Computed values

Bi2GeO5 in Cmc21 was studied in r²SCAN, where its electron density-of-states effective mass equals 0.62 mₑ, its smallest principal value of the conduction-band effective mass tensor equals 0.41 mₑ, its m*_e along the heaviest axis equals 1.55 mₑ, its vertical energy gap from the conduction band edge to the next band up equals 1.19 eV, its m*_DOS,h equals 2.79 mₑ and its minimum eigenvalue of the hole effective-mass tensor equals 0.89 mₑ. SnMoO4 in I41/a was studied in r²SCAN, where its electron density-of-states effective mass equals 4.66 mₑ, its smallest principal value of the conduction-band effective mass tensor equals 0.66 mₑ, its m*_e along the heaviest axis equals 23.05 mₑ, its vertical energy gap from the conduction band edge to the next band up equals 0.62 eV, its m*_DOS,h equals 3.05 mₑ and its minimum eigenvalue of the hole effective-mass tensor equals 0.79 mₑ.